Bi2Ca2Ra2O (I4/mmm) was studied in r2SCAN+rVV10, where its electron mass (in the ab plane) equals 0.16 m_e and its electron mass (along c) equals 1.1 m_e. CaSn2O3 (Pnma) was studied in r2SCAN+rVV10, where its electron mass (along a) equals 0.26 m_e, its electron mass (along b) equals 0.91 m_e and its electron mass (along c) equals 1.0 m_e.